r²SCAN predicts that BNa3Pt2 in P4/mbm has a unit-cell volume of 317.9 Å³ and a number of atoms in the cell of 12. PBE+U gives Na4AuVO5 in Cmcm a unit-cell volume of 615.1 Å³ and a number of atoms in the cell of 44. SevenNet-l3i5 (machine-learned potential) gives HfMgN2 in P3m1 a unit-cell volume (Z = 1) of 50.38 Å³. r²SCAN gives CdCu4Mg2O7 in R3m a unit-cell volume (hexagonal axes, Z = 3) of 504.0 Å³. EAM (force field) gives CsCl-type PdMg in Pm-3m a unit-cell volume of 35.90 Å³ and a number of formula units Z of 1. r²SCAN gives Si3ZnZr5 in P63/mcm a unit-cell volume of 330.3 Å³ and a number of formula units Z of 2. r²SCAN predicts that MgAu5Hg2 in I4/mmm has a unit-cell volume of 296.9 Å³ and a number of formula units Z of 2. GGA-PBEsol gives scheelite SrWO4 in I41/a a unit-cell volume of 346.1 Å³ and a number of atoms in the cell of 24.